Simulation summary

r²SCAN with HSE06 band edges predicts that O-site N (N_O) in CuY3O6 [P-1] (2i site at (0.15, 0.29, 0.39), in equilibrium with the host's decomposition products) has a formation energy with Fermi level at valence band top (charge +3) of 1.76 eV, a formation energy with Fermi level at valence band top (charge +2) of 2.11 eV, a formation energy with Fermi level at valence band top (charge 0) of 5.62 eV and a formation energy with Fermi level at valence band top (charge -1) of 7.63 eV.
r²SCAN+rVV10 gives AgYCaTeSe2 [Cmcm] a band centre from the valence band top (filled shells, Te 5p) of -2.49 eV, an electrons per atom (filled shells, Se 4p) of 4.9 and a band centre from the valence band top (filled shells, Se 4p) of -2.76 eV.
r²SCAN+D3 predicts that yttrium tetraboride [P4/mbm] has a formation energy of -0.68 eV per atom. When it is measured, the formation enthalpy is -261.7 kJ/mol (UB4 type, 298 K, reaction calorimetry with Pt).
r²SCAN+U gives NiRhNbO6 [P42nm] a bulk over shear modulus of 2.27, a longitudinal sound speed of 7.22 km/s, a transverse sound speed of 3.81 km/s, a mean sound speed of 4.25 km/s, a Debye temperature of 573 K and a minimum lattice thermal conductivity of 1.7 W/(m K).